Crystal, Symmetry, Method, Binding energy of a hydrogen-like donor [meV], Orbital radius of a hydrogen-like donor [Å], Static permittivity that screens a point charge
Mg4CaSe5, I4/m, r2SCAN+rVV10, 20.1, 20.0, 17.5
ordered ZnSe0.8S0.2, I-4, DFT-r2SCAN, 23.2, 33.4, 9.3
InScNa2Se4, P2/m, DFT-r2SCAN, 32.2, 14.1, 15.9